compound, symmetry, functional, result
In1 Mg3 Ni2, Fd-3m, r2SCAN, quadrupole coupling size (Ni) 7.19 MHz; highest NQR line (Ni) 3.59 MHz; field gradient Vzz (In) -10.6 ×10²¹ V/m²; field gradient's asymmetry (In) 0.00; quadrupole coupling size (In) 197 MHz; highest NQR line (In) 32.9 MHz
Ag2 Ba1 Ca1 Zn2, P-3m1, r2SCAN, quadrupole coupling size (Zn) 14.7 MHz; highest NQR line (Zn) 4.42 MHz
CaZrPd2, P4/mmm, r2SCAN, quadrupole coupling size (Zr) 18.6 MHz; highest NQR line (Zr) 5.57 MHz; field gradient Vzz (Pd) -5.20 ×10²¹ V/m²; field gradient's asymmetry (Pd) 0.00; quadrupole coupling size (Pd) 83.0 MHz; highest NQR line (Pd) 24.9 MHz
LaCe2O4I, P4/mmm, r2SCAN+U, quadrupole coupling size (O) 0.712 MHz; highest NQR line (O) 0.213 MHz; field gradient Vzz (I) -2.11 ×10²¹ V/m²; field gradient's asymmetry (I) 0.00; quadrupole coupling size (I) 35.2 MHz; highest NQR line (I) 10.6 MHz
Mn2WAl, P4/mmm, r2SCAN, quadrupole coupling size (Al) 4.37 MHz; highest NQR line (Al) 1.31 MHz
C14H16MgN2O12, P-1, r2SCAN+rVV10, quadrupole coupling size (Mg) 4.04 MHz; highest NQR line (Mg) 1.18 MHz
Ca2 Cu1 Ni1, P21/m, r2SCAN, quadrupole coupling size (Cu) 14.9 MHz; highest NQR line (Cu) 8.37 MHz
Cu1 Ga1 S3 Zr1, Cmcm, r2SCAN, quadrupole coupling size (Ga) 7.96 MHz; highest NQR line (Ga) 4.04 MHz; field gradient Vzz (Zr) 3.91 ×10²¹ V/m²; field gradient's asymmetry (Zr) 0.16; quadrupole coupling size (Zr) 16.6 MHz; highest NQR line (Zr) 4.96 MHz
ZrTi2Ga, P4/mmm, r2SCAN, quadrupole coupling size (Ti) 14.5 MHz; highest NQR line (Ti) 3.09 MHz; field gradient Vzz (Ga) 1.74 ×10²¹ V/m²; field gradient's asymmetry (Ga) 0.00; quadrupole coupling size (Ga) 7.21 MHz; highest NQR line (Ga) 3.60 MHz
Cr2 Ga1 O7 Sr2 Y1, Ima2, r2SCAN+U, quadrupole coupling size (Cr) 15.6 MHz; highest NQR line (Cr) 7.83 MHz
Cu4 La1 Ni2, I4/mmm, r2SCAN, quadrupole coupling size (Ni) 2.70 MHz; highest NQR line (Ni) 1.35 MHz; field gradient Vzz (Cu) 5.47 ×10²¹ V/m²; field gradient's asymmetry (Cu) 0.93; quadrupole coupling size (Cu) 29.1 MHz; highest NQR line (Cu) 16.5 MHz
brownmillerite Sr2MnGaO5, -, r2SCAN+U, quadrupole coupling size (Mn) 5.87 MHz; highest NQR line (Mn) 1.76 MHz; field gradient Vzz (Ga) -8.69 ×10²¹ V/m²; field gradient's asymmetry (Ga) 0.30; quadrupole coupling size (Ga) 35.9 MHz; highest NQR line (Ga) 18.2 MHz
Ag1 Rh1 S2, R-3m, r2SCAN, quadrupole coupling size (S) 3.14 MHz; highest NQR line (S) 1.57 MHz
Co1 Mn2 Se4, C2/m, r2SCAN, quadrupole coupling size (Mn) 5.55 MHz; highest NQR line (Mn) 1.66 MHz
Ga3 Ge1 Ir4 La2, P-4m2, r2SCAN, quadrupole coupling size (Ge) 12.8 MHz; highest NQR line (Ge) 2.14 MHz
Cl5 Cs1 Sn1 Zn1, C2/c, r2SCAN+rVV10, quadrupole coupling size (Zn) 4.01 MHz; highest NQR line (Zn) 1.17 MHz; field gradient Vzz (Sn) -10.8 ×10²¹ V/m²; field gradient's asymmetry (Sn) 0.28
Co1 Cu2 F8, P-1, r2SCAN+U+rVV10, quadrupole coupling size (Co) 193 MHz; highest NQR line (Co) 40.2 MHz
Ca1 Co1 Ir1 P2, I-4m2, r2SCAN, quadrupole coupling size (Co) 16.3 MHz; highest NQR line (Co) 3.50 MHz; field gradient Vzz (P) 4.53 ×10²¹ V/m²; field gradient's asymmetry (P) 0.02
Ge1 Mg1 Te2, R-3m, r2SCAN+rVV10, quadrupole coupling size (Ge) 4.46 MHz; highest NQR line (Ge) 0.743 MHz; field gradient Vzz (Te) 1.13 ×10²¹ V/m²; field gradient's asymmetry (Te) 0.00
C10H9BrCuNS, P-1, r2SCAN+rVV10, quadrupole coupling size (Cu) 55.7 MHz; highest NQR line (Cu) 31.5 MHz; field gradient Vzz (S) 17.5 ×10²¹ V/m²; field gradient's asymmetry (S) 0.56; quadrupole coupling size (S) 29.3 MHz; highest NQR line (S) 15.4 MHz
Nb2 Ru3 V1, Pmma, r2SCAN, quadrupole coupling size (V) 1.69 MHz; highest NQR line (V) 0.353 MHz
LuNi, Pnma, r2SCAN, quadrupole coupling size (Ni) 11.3 MHz; highest NQR line (Ni) 6.12 MHz
F2 Sr2 Te2 Zn1, P-4m2, r2SCAN, quadrupole coupling size (Zn) 0.507 MHz; highest NQR line (Zn) 0.152 MHz; field gradient Vzz (Te) -26.2 ×10²¹ V/m²; field gradient's asymmetry (Te) 0.66
B1 Be2 Cl1 O3, R-3c, r2SCAN, quadrupole coupling size (B) 2.54 MHz; highest NQR line (B) 1.27 MHz; field gradient Vzz (O) 6.27 ×10²¹ V/m²; field gradient's asymmetry (O) 0.75; quadrupole coupling size (O) 3.88 MHz; highest NQR line (O) 1.07 MHz
La2FeCuN, P4/mmm, r2SCAN, quadrupole coupling size (N) 0.318 MHz; highest NQR line (N) 0.239 MHz
Ti3Co2Zn3, P-62m, r2SCAN, quadrupole coupling size (Co) 46.2 MHz; highest NQR line (Co) 9.91 MHz; field gradient Vzz (Zn) -4.97 ×10²¹ V/m²; field gradient's asymmetry (Zn) 0.83; quadrupole coupling size (Zn) 14.7 MHz; highest NQR line (Zn) 3.99 MHz
Sc2Co3Al, R-3m, r2SCAN, quadrupole coupling size (Co) 9.93 MHz; highest NQR line (Co) 2.03 MHz; field gradient Vzz (Al) -1.58 ×10²¹ V/m²; field gradient's asymmetry (Al) 0.00; quadrupole coupling size (Al) 5.59 MHz; highest NQR line (Al) 1.68 MHz
Ga5 Mn2 V1, I4/mmm, r2SCAN, quadrupole coupling size (Mn) 35.8 MHz; highest NQR line (Mn) 10.7 MHz
In1 O1 Sr3, C2/c, r2SCAN+rVV10, quadrupole coupling size (O) 1.35 MHz; highest NQR line (O) 0.405 MHz
Ba3 Ga2 O8 Zr1, P-3m1, r2SCAN, quadrupole coupling size (Zr) 11.4 MHz; highest NQR line (Zr) 3.41 MHz
C10H7Cl2NO, P-1, r2SCAN+rVV10, quadrupole coupling size (N) 4.46 MHz; highest NQR line (N) 3.44 MHz
Al3 Au2 Hf1 Rh1 Zr2, Amm2, r2SCAN, quadrupole coupling size (Zr) 22.8 MHz; highest NQR line (Zr) 6.34 MHz; field gradient Vzz (Rh) -6.05 ×10²¹ V/m²; field gradient's asymmetry (Rh) 0.05